r2SCAN+rVV10 with HSE06 band edges run on emplectite (BiCuS2), v_Bi, defect formation energy minimized over growth conditions (remark: further charges may be stable) finished: E_form at the VBM (q = +2) = 2.00 eV, E_form at the VBM (q = +1) = 1.81 eV, E_form at the VBM (q = -1) = 2.96 eV, E_form at the VBM (q = -3) = 3.79 eV
DFT-r2SCAN run on Sr2Zn3As2O2 (I4/mmm) (remark: has imaginary modes) finished: maximum imaginary frequency in the phonon spectrum (given as negative) = -94 cm-1, frequency of the highest phonon mode = 563 cm-1, highest long-wavelength LO phonon frequency ω_LO = 491 cm-1
DFT-HSE06 run on SrZr(PO4)2 (P-1), F_O, 2i site at (0.31, 0.9, 0.58) finished: E(−1/+1) - E_VBM = 4.55 eV, E_CBM - E(−1/+1) = 1.54 eV
r2SCAN+rVV10 run on amorphous SiO2–CaO–La2O3 (67.4 mol% SiO2, 22.1 mol% CaO, 10.5 mol% La2O3) (remark: a learned potential made the glass) finished: minimum thermal conductivity at 300 K (Cahill-Pohl model) = 0.92 W m⁻¹ K⁻¹, high-temperature k_min from the Cahill model = 1.0 W m⁻¹ K⁻¹, longitudinal sound velocity = 5.15 km s⁻¹, shear wave velocity = 2.78 km s⁻¹
DFT-r2SCAN run on Mg4As2O (I4/mmm) finished: ab-plane effective electron mass = 0.35 m0, effective electron mass in the c direction = 0.25 m0
HSE06+D3 run on ordered Hg0.5Zn0.5B2C8N8 (P-3m1) finished: computed E_gap = 6.4 eV
PET-OMat-S (machine-learned potential) run on MgAs2 (I4122) finished: volume per atom = 25 Å^3/atom
r2SCAN+rVV10 run on MgIn4SnSe8 (R3m), at T = 300 K (remark: metallic, and in good metals electrons carry most of the heat; the lattice part leaves out scattering by electrons, so may be too high) finished: lattice thermal conductivity along the a axis within a single 100 nm grain = 0.91 W m⁻¹ K⁻¹, intragrain lattice thermal conductivity along b for a grain size of 100 nm = 0.91 W m⁻¹ K⁻¹, grain-interior phonon thermal conductivity parallel to c at 100 nm grain size = 0.89 W m⁻¹ K⁻¹
r2SCAN+rVV10 run on KCeAuSe3 (Cmcm) finished: V_zz at the K nucleus = -0.28 ×10²¹ V/m², asymmetry parameter of the electric field gradient at K = 0.05, magnitude of the K quadrupole coupling constant = 0.411 MHz, highest pure quadrupole resonance frequency of potassium = 0.206 MHz
DFT-r2SCAN run on K3Nb3O6(BO3)2 (P-62m) finished: average Bader volume of K = 18.0 Å³, average Bader volume of Nb = 8.9 Å³, average Bader volume of B = 1.8 Å³, average Bader volume of O = 14.9 Å³
DFT-r2SCAN run on CuBe2GaS4 (I-42m) finished: ordinary refractive index = 2.442, refractive index for light polarized along the c axis = 2.462
DFT-r2SCAN run on MnPd3O8 (R-3m) finished: ⟨q_Bader⟩(Mn) = 1.96 e, ⟨q_Bader⟩(Pd) = 1.48 e, ⟨q_Bader⟩(O) = -0.80 e